Computed values

formula, functional, remark, refractive index n at λ = 1550 nm
"glassy Sb-Te-Ge-S (26 at.% Te, 24 at.% Ge and 22 at.% S, balance Sb)", r2SCAN with HSE06's shift, a learned potential made the glass, 4.346
"glassy Te-Ge-Se (15 at.% Ge and 15 at.% Se, balance Te)", r2SCAN with HSE06's shift, a learned potential made the glass, 4.190
amorphous As45Te32Se23, r2SCAN with HSE06's shift, a learned potential made the glass, 3.672
"glassy Se-Te-Ge (35 at.% Te and 13 at.% Ge, balance Se)", r2SCAN with HSE06's shift, a learned potential made the glass, 3.249
amorphous In5Se95, r2SCAN with HSE06's shift, a learned potential made the glass, 2.709
"glassy Se-As-Ge (34 at.% As and 26 at.% Ge, balance Se)", r2SCAN with HSE06's shift, a learned potential made the glass, 3.122
"glassy Te-As-Ge (32 at.% As and 31 at.% Ge, balance Te)", r2SCAN with HSE06's shift, a learned potential made the glass, 4.399
"glassy Te-Ge-In (16 at.% Ge and 12 at.% In, balance Te)", r2SCAN with HSE06's shift, a learned potential made the glass, 4.308
amorphous Sb14Si10Te61Se15, r2SCAN with HSE06's shift, a learned potential made the glass, 4.212
"glassy Se-Ge-Te (37 at.% Ge and 6 at.% Te, balance Se)", r2SCAN with HSE06's shift, a learned potential made the glass, 2.744
"glassy Se-Ge-Sb (16 at.% Ge and 16 at.% Sb, balance Se)", r2SCAN with HSE06's shift, a learned potential made the glass, 2.727